First-principles data

| Compound | Case | Functional | Formation energy with Fermi level in mid gap [eV] |
|---|---|---|---|
| huntite-type holmium aluminum borate | F-for-O substitution, site 9e at 0.85 0 0.5, in the growth that favours it most | r2SCAN with HSE06 band edges | 1.03 |